Computed values

formula; case; method; remark; electron potential energy step due to the dopant, SiO2 side minus Si side [eV]
interstitial lithium at an abrupt SiO2/Si(001) interface; sheet concentration of 0.42×10¹⁴ atoms/cm²; r2SCAN meta-GGA; "includes band bending; an idealized interface; this method failed its lab check"; -0.92